DFT results

We ran r²SCAN+rVV10 on CsRb4I5 [R-3m] and found that its band gap pressure coefficient is 192 meV/GPa, its calculated band gap volume deformation potential is -2.36 eV, its calculated logarithmic volume derivative of the minimum direct bandgap is -2.36 eV and its bulk modulus B is 12.3 GPa.
When BaAuSbTe3 [P2_1/m] is calculated with r²SCAN+rVV10, the band gap pressure coefficient is 56.2 meV/GPa, the calculated band gap volume deformation potential is -1.92 eV, the calculated logarithmic volume derivative of the minimum direct bandgap is -2.78 eV and the bulk modulus B is 34.2 GPa.